First-principles data

| Crystal | Space group | Functional | Result |
|---|---|---|---|
| intermetallic MgCeCu2 | P6_3/mmc, #194 | MACE-MPA-0 (machine-learned potential) | cell volume (8 atoms) 159.5 Å³ |
| MgCdZn2O4 | P3m1 | PBE | unit-cell volume (8 atoms) 107.3 Å³ |
| intermetallic TiTa | R-3m, #166 | EAM (force field) | cell volume V (hexagonal axes) 106.5 Å³; number of atoms in the cell 6 |
| C9GdHf16N36V | P3, #143 | r2SCAN | unit cell volume (Z = 1) 781.8 Å³; volume per atom 12.41 Å³ |
| As2BiSb | R3m, #160 | r2SCAN+rVV10 | cell volume V (hexagonal axes) 338.8 Å³; number of atoms in the cell 12 |
| ScHf5N4 | C2/m | r2SCAN | unit cell volume (Z = 2) 277.2 Å³ |
| InTe | Fm-3m | MACE-MPA-0 (machine-learned potential) | conventional cell volume 249.6 Å³; number of atoms in the cell 8 |
| zinc-blende BeS | F-43m | HSE06 | cell volume (Z = 4) 114.4 Å³; volume per atom 14.30 Å³ |